Calculated properties

Within r²SCAN+rVV10, BaCuGa in P$\bar{1}$, triclinic is found to have a layer spacing in the crystal of 9.32 Å and a shortest contact between layers of 4.81 Å. TiAs$_2$Te$_6$ in C2/m, monoclinic was studied in r²SCAN+rVV10, where its layer spacing in the crystal equals 6.27 Å and its shortest contact between layers equals 3.58 Å. Within r²SCAN+rVV10, TaNi$_2$Te$_2$S in P2$_1$/m, monoclinic is found to have a layer spacing in the crystal of 6.65 Å and a shortest contact between layers of 3.60 Å.